perturbation theory (r2SCAN) gives PbCa₃Se₄ (Pmmm) an optical dielectric constant (AMSET input) of 6.8.
r2SCAN+rVV10 predicts that ordered Rb₂.₅Na₀.₅As (P6₃/mmc) has a splitting of the top two valence bands of 0.00 eV.
r2SCAN meta-GGA gives TaAs (I41md) (+0.5% uniaxial strain along [001]) a min. optical phonon freq. at Γ (imag. as negative) of 123.8 cm^-1.
r2SCAN meta-GGA predicts that a CoSmGe₂(131) slab (Cmcm) (no spin) has an E_surf of 1.2 J/m^2.
r2SCAN meta-GGA predicts that ZnMn₆P₄ (P6̄m2) has a Mn 3d PDOS per atom integrated over occupied states of 5.8, an EF-referenced center of mass of the occupied Mn 3d partial DOS of -2.76 eV, a Zn 3d PDOS per atom integrated over occupied states of 10, an EF-referenced center of mass of the occupied Zn 3d partial DOS of -7.64 eV, a P 3p PDOS per atom integrated over occupied states of 4.0 and an EF-referenced center of mass of the occupied P 3p partial DOS of -4.67 eV.
r2SCAN meta-GGA gives Ir₂TaSc (Pm) a density of states at the Fermi energy including spin-orbit interaction of 0.49 per eV per atom and an atomization energy per atom with SOC of 6.87 eV/atom.
rVV10 predicts that C4H7N3Se2 (P21/c) has a polycrystalline shear modulus in the Voigt-Reuss-Hill approximation of 4.30 GPa, a VRH-averaged elastic modulus E of 11.37 GPa and a ν_VRH of 0.322.
r2SCAN+rVV10 gives Na4HgAs2 (R-3m) (at 300 K) a κph of 1.9 W/(m·K), a kL (no isotope scattering) of 1.9 W/(m·K), a phonon thermal conductivity for a grain size of 100 nm of 1.4 W/(m·K), a phonon thermal diffusivity of 1.3 mm²/s, a constant-volume volumetric heat capacity ρc_v of 1.44 MJ/(m³ K) and a heat-capacity-weighted anharmonic phonon linewidth as a percentage of frequency of 3.3.
r2SCAN meta-GGA predicts that Cm2GeMoO8 (I-4) has a Vzz at the Ge nucleus of 2.71 ×10²¹ V/m², an electric field gradient asymmetry η at the germanium nucleus of 0.00, a magnitude of e²qQ/h at the Ge site of 12.8 MHz, a maximum germanium nuclear quadrupole resonance (NQR) frequency of 2.14 MHz, a Vzz at the Mo nucleus of 10.9 ×10²¹ V/m² and an electric field gradient asymmetry η at the molybdenum nucleus of 0.00.
r2SCAN meta-GGA predicts that Mo₂Fe₂Cs₄O₁₁ (P2₁/m) has a density of 3.70 g cm⁻³, an E_hull (compound itself excluded from the hull) of 86 meV/atom and a cohesive energy (E_coh) of 4.92 eV/atom.
r2SCAN+U gives Mn₂CsO₄ (Pmmn) a mean Bader effective charge QB of Cs of 0.88 e, a mean Bader effective charge QB of Mn of 1.90 e and a mean Bader effective charge QB of O of -1.17 e.
r2SCAN meta-GGA gives a Mo₂As₃(001) slab (C2/m) (MoAs termination above As) a mean tensile surface stress (τ11 + τ22)/2 of 1.6 N/m.
r2SCAN meta-GGA gives AlIrFeZr (F4̄3m) an electron effective mass of 0.66 mₑ.
r2SCAN meta-GGA gives Au₄Cu₃Mg₂ (C2/m) a Vzz at the Mg nucleus of 0.64 ×10²¹ V/m², an electric field gradient asymmetry η at the magnesium nucleus of 0.15, a magnitude of e²qQ/h at the Mg site of 3.08 MHz and a maximum magnesium nuclear quadrupole resonance (NQR) frequency of 0.921 MHz.
r2SCAN meta-GGA gives AlF₃ (P4/nmm) a position of the strongest infrared absorption band of 316 cm^-1, an IR intensity of the most intense mode of 267 km/mol, a total IR intensity of 1464 km/mol and a frequency of the highest polar LO mode of 822 cm^-1.
r2SCAN meta-GGA predicts that SrZn4Si2 (Cmmm) has an imaginary part of the interband dielectric function at 3 eV of 23 and an imaginary part of the interband dielectric function at 5 eV of 6.0.
HSE06 hybrid DFT predicts that an ordered Mg₀.₂Cd₀.₈S(210) slab (I4̄) (MgCd₄S₅ termination above MgCd₄S₅, from the bulk band edges) has a VBM depth below vacuum of 6.7 eV.
r2SCAN+rVV10 gives a film of Fd3̄m ZnAl₂O₄(110) on F4̄3m InP(110) a work of separation per unit area of 1.12 J/m^2, a shortest interatomic distance across the interface of 2.15 angstrom and an interface dipole of 0.00126 eV.
r2SCAN meta-GGA gives ZrTa3N6 (P21/m) a density of 10.88 g cm⁻³, an E_hull (compound itself excluded from the hull) of 27 meV/atom, a cohesive energy (E_coh) of 7.21 eV/atom and a DOS(EF) of 0.17 per eV per atom.
r2SCAN meta-GGA predicts that AlScLa₂S₆ (P2₁/c) (at 300 K) has a cubic anharmonic force as a percentage of the harmonic force at classical thermal displacements of 18, a four-phonon percentage of the total scattering rate of heat-carrying phonons of 6 and a coherences' conductivity κC as a percentage of total lattice thermal conductivity of 16.
HSE06 hybrid DFT predicts that CuLiCO₃ (Ibca) has a theoretical minimum direct band gap of 4.25 eV and a bandgap calculated with spin–orbit coupling (SOC) of 4.25 eV.
r2SCAN with HSE06 band edges predicts that a native Mg interstitial in MgSeO₄ (Cmcm) (in equilibrium with the phases into which the crystal would decompose) (remark: further charges may be stable) has a defect formation energy at the valence band maximum (q = +2) of -3.14 eV, a defect formation energy at the valence band maximum (q = +1) of 0.06 eV and a defect formation energy at the valence band maximum (q = 0) of 3.46 eV.
r2SCAN meta-GGA predicts that Sn₂Al₃RuY₃ (P6̄2m) has a Vzz at the Y nucleus of 2.80 ×10²¹ V/m², an electric field gradient asymmetry η at the yttrium nucleus of 0.59, a Vzz at the Ru nucleus of 0.08 ×10²¹ V/m², an electric field gradient asymmetry η at the ruthenium nucleus of 0.00, a magnitude of e²qQ/h at the Ru site of 0.936 MHz and a maximum ruthenium nuclear quadrupole resonance (NQR) frequency of 0.281 MHz.
r2SCAN meta-GGA gives SnZnO₃ (C2/m) a min. optical phonon freq. at Γ (imag. as negative) of 76.94 cm^-1, a lattice thermal conductivity at 300 K, averaged over x, y and z of 13.37 W/(m·K) and a directionally averaged lattice thermal conductivity at 300 K without isotope scattering of 13.69 W/(m·K).